First-principles data

orthorhombic TaNb3Se8 (Cmmm)
functional: DFT (r2SCAN)
unit cell volume: 562.7 Å³
number of formula units Z: 2

trigonal ordered Ga0.75In0.25As (P3m1)
functional: DFT (PBEsol)
unit cell volume: 192.5 Å³
number of atoms in the cell: 8
volume per atom: 24.06 Å³

tetragonal TaRh5Ga4 (P4/mmm)
functional: DFT (r2SCAN)
unit cell volume (Z = 1): 139.1 Å³

orthorhombic YLuZr2Co2Ni2Al2 (Pmm2)
functional: DFT (r2SCAN)
unit cell volume (Z = 1): 168.9 Å³

triclinic CaGe2O5
functional: r²SCAN+rVV10
unit cell volume: 179.7 Å³
number of formula units Z: 2

trigonal Ra4Mg4Sb3PH4 (P3m1)
functional: PET-MAD-S 1.6 (machine-learned potential)
unit cell volume (16 atoms): 429.9 Å³

K4SiGeAs4 (I222)
functional: SevenNet-0 (machine-learned potential)
unit cell volume: 618.8 Å³
number of atoms in the cell: 20
volume per atom: 30.94 Å³

rhombohedral Ni3CdO7 (R-3)
functional: GAM
unit cell volume (hexagonal axes, Z = 6): 803.4 Å³